First-principles data

When Rb2KAlP2 [Ibam] is calculated with r²SCAN+rVV10 shifted to the HSE06 gap, the refractive index along the a axis at 589 nm is 2.94, the nb(589 nm) is 2.74 and the RI at 589 nm (along c) is 2.70.
When Zr₂CrIr₂CuAl₂ [P4̄m2, no. 115] is calculated with r²SCAN + SOC, the magnetocrystalline anisotropy coefficient is 1.19 MJ/m³, the magnetocrystalline anisotropy (MCA) is 0.94 meV per magnetic atom, the magnetocrystalline anisotropy field μ₀H_A is 11 T, the magnetic hardness parameter √(K/(μ₀M_s²)) is 4.41, the upper bound on (BH)_max is 15 kJ/m³ and the total spin magnetisation (μ₀M_spin) is 0.28 T.
When a (110)-oriented surface of strontium iron niobate (Sr₂FeNbO₆) [Fm3̄m, no. 225] (terminated by half a layer of O, with Sr₂FeNbO₂ beneath, from the bulk band edges) is calculated with HSE06, the surface ionization potential (IP) is 7.3 eV.
We ran r²SCAN on a film of trichromium silicide on boron arsenide (001) and found that its interface energy E_int is 1.73 J/m^2.
We ran r²SCAN on Nb₄NiRh₄ [I4/mmm, no. 139] and found that its ρλ along the worst axis is 13.6 ×10⁻¹⁶ Ω m².
When CaZnOSe [P6₃mc, no. 186] is calculated with HSE06, the ion-clamped dielectric constant is 4.68, the refractive index is 2.16, the birefringence δ is 0.187, the reflectance R (hν < Eg) is 0.135 and the electronic dipole polarizability is 9.84 Å³ per formula unit.
When Al₃CrO₆ [R3, no. 146] is calculated with r²SCAN+U, the me* is 26.00 m0.
When Mg₄Rh₂Ag₃ [P3̄m1, no. 164] is calculated with r²SCAN, the plasma frequency ωp is 5.35 eV, the rms band velocity at the Fermi level is 7.75 ×10⁵ m/s, the λ × ρ0 is 14.1 ×10⁻¹⁶ Ω m², the lowest plasma frequency ωp is 4.59 eV, the Drude plasma energy (maximum over directions) is 5.70 eV and the ρλ product along the best axis is 13.0 ×10⁻¹⁶ Ω m².
When the amorphous hafnium silicate/Ru₃Ta interface is calculated with r²SCAN (remark: a learned potential made the glass), the vacuum work function of the separated metal slab is 4.326 eV and the unrelaxed W_sep is 1.327 J/m^2.
When W₂Al₅ [P4/mbm, no. 127] is calculated with r²SCAN, the PDOS(EF) of tungsten 5d orbitals per eV per atom of W is 0.81 and the PDOS(EF) of aluminum 3p orbitals per eV per atom of Al is 0.19.
When germanium-arsenic-selenium-sulfur glass (8 at.% Ge, 5 at.% As, 71 at.% Se and 16 at.% S) is calculated with r²SCAN (remark: a learned potential made the glass), the ε(0) is 7.719.
When double perovskite Cs2NaFeCl6 [Fm-3m] is calculated with r²SCAN+U+rVV10 (remark: the highest of several; with HSE06's ε∞), the zone-centre longitudinal optic mode frequency is 309 cm^-1.
We ran r²SCAN + SOC on hole transport in Hf₃ZrO₈ [P1̄, no. 2] and found that its S (600 K, doping 1e+18 cm⁻³) is 756 μV K⁻¹, its S (600 K, doping 1e+19 cm⁻³) is 557 μV K⁻¹, its S (600 K, doping 1e+20 cm⁻³) is 359 μV K⁻¹ and its S (600 K, doping 1e+21 cm⁻³) is 163 μV K⁻¹.
When the body-centered cubic lithium(100)/face-centered cubic gold(111) interface is calculated with r²SCAN+rVV10, the work of separation per unit area is 2.19 J/m^2, the minimum distance across the interface d_min is 2.50 angstrom and the CPD is -2.22 eV.
When interstitial O in LiTa3O8 [C2/c] is calculated with HSE06, the (0/+) charge transition level above the VBM is 1.88 eV, the (0/+) charge transition level below the CBM is 3.10 eV, the (2−/0) charge transition level above the VBM is 2.53 eV and the (2−/0) charge transition level below the CBM is 2.45 eV.
We ran r²SCAN+rVV10 shifted to the HSE06 gap on C₂₂H₄₀N₆NiO₂ [P1̄, no. 2] and found that its RI (long-wavelength limit) is 1.63, its ion-clamped dielectric constant is 2.65, its index of refraction at 589 nm is 1.64, its long-wavelength Δn is 0.087, its birefringence Δn at 589 nm is 0.091 and its Abbe's number is 63.
When hexagonal boron nitride (0001)/tetragonal copper gallium sulfide (101) is calculated with r²SCAN+rVV10 with HSE06 band edges, the ΔEv (BN relative to CuGaS₂) is -0.686 eV and the ΔEc (BN relative to CuGaS₂) is 2.65 eV.
When CsPuSnCl₆ [P312, no. 149] is calculated with r²SCAN+U, the magnetisation μ0M is 0.17 T.
We ran r²SCAN on Ag4SbS4 [Cmcm] and found that its spectral reflectance R(λ) at 450 nm is 30 %, its spectral reflectance R(λ) at 550 nm is 26 %, its spectral reflectance R(λ) at 633 nm is 23 % and its spectral reflectance R(λ) at 650 nm is 23 %.
We ran r²SCAN on HgCdF6 [R-3] and found that its DOS effective mass md* of the conduction band is 17 m0, its effective density of states in the conduction band at 300 K is 1.7e+21 cm^-3, its splitting between the lowest CB and the next like-spin CB is 0.03 eV, its hole mass is 5.9 m0, its valence-band density-of-states effective mass is 15 m0 and its valence band effective density of states Nv at 300 K is 1.5e+21 cm^-3.
We ran HSE06 + SOC on hole transport in GaAlP₂ [R3m, no. 160] and found that its S (900 K, doping 1e+18 cm⁻³) is 703 μV K⁻¹, its S (900 K, doping 1e+19 cm⁻³) is 504 μV K⁻¹, its S (900 K, doping 1e+20 cm⁻³) is 309 μV K⁻¹ and its S (900 K, doping 1e+21 cm⁻³) is 131 μV K⁻¹.
We ran HSE06 on MgSnPAs [Cc, no. 9] and found that its me* is 0.12 m0.
We ran r²SCAN+U on Ba₂CrTiO₆ [I4/mmm, no. 139] and found that its Ba 5p orbital occupancy per atom is 5.9, its VBM-referenced center of mass of the occupied Ba 5p partial DOS is -10.15 eV, its Cr 3d orbital occupancy per atom is 4.0, its VBM-referenced center of mass of the occupied Cr 3d partial DOS is -3.04 eV, its Ti 3d orbital occupancy per atom is 2.0 and its VBM-referenced center of mass of the occupied Ti 3d partial DOS is -3.21 eV.
When Y₃AlN [Pm3̄m, no. 221] is calculated with r²SCAN, the net spin moment is 0.0 Bohr magnetons per atom.
We ran r²SCAN+rVV10 on Cu2InSnSe4 [I-42m] and found that its abs(CQ) for In is 57.9 MHz, its highest In NQR frequency is 9.65 MHz, its tin electric field gradient (Vzz) is 0.82 ×10²¹ V/m², its tin electric field gradient (EFG) asymmetry parameter is 0.00, its selenium electric field gradient (Vzz) is -13.7 ×10²¹ V/m² and its selenium electric field gradient (EFG) asymmetry parameter is 0.66.
When Ho₂NiSn₆ [Cmmm, no. 65] is calculated with r²SCAN, the intraband plasma frequency Ωp is 4.6 eV, the rms electron speed at EF is 0.79 ×10⁶ m/s, the N_↑(EF) + N_↓(EF) is 0.31 per eV per atom, the electron-phonon interaction constant λel-ph is 0.31, the transport electron-phonon coupling constant is 0.32 and the phonon energy at which the cumulative transport electron-phonon coupling reaches half its total is 13 meV.
When Ni2CuIn2 [P3m1] is calculated with PBEsol+DMFT, the max. long-lived d moment (PM state) is 0.068 Bohr magnetons, the max. d-shell μ_inst is 0.970 Bohr magnetons and the quasiparticle mass enhancement factor m*/mb is 1.234.
When Fe₃Co₄Ge [P4/mmm, no. 123] (double counting: fixed, bands: r2scan, kelvin: 600) is calculated with r²SCAN+DMFT at 600 K with a fixed double counting, the share of the density of states projected onto magnetic ions at the poorer gap edge in dynamical mean-field theory (0 if there is no gap or a wide band sets it) is 0.00 % and the mean long-time local moment on iron in dynamical mean-field theory is 2.48 Bohr magnetons.
When Sc₆NbIn₅ [Cmmm, no. 65] is calculated with r²SCAN, the real part of the dielectric function at 633 nm is 1.1 and the imaginary dielectric function ε2(633 nm) is 22.
When GaAl7N8 [Cmmm] (+1% biaxial strain in the (001) plane) is calculated with PBEsol (remark: without LO-TO splitting), the highest phonon wavenumber at q = 0 (without LO–TO splitting) is 743 cm^-1.
When Er₆NiI₁₀ [P1̄, no. 2] is calculated with r²SCAN+rVV10, the elastic constant C44 is 14.6 GPa, the elastic constant C55 is 14.7 GPa, the elastic constant C66 is 15.1 GPa, the elastic constant C14 is 0.2 GPa, the elastic constant C15 is -0.8 GPa and the elastic constant C16 is -1.0 GPa.
When ZrNiAs₂ [P4/nmm, no. 129] is calculated with r²SCAN, the bulk modulus B is 138 GPa.